{"compound": "hexagonal La2O2S", "space_group": "P-3m1, No. 164", "method": "the Bethe-Salpeter equation for an X-ray absorption spectrum (on r2SCAN's bands)", "BSE absorption cross-section at the first O K-edge peak [Mb]": 1.43}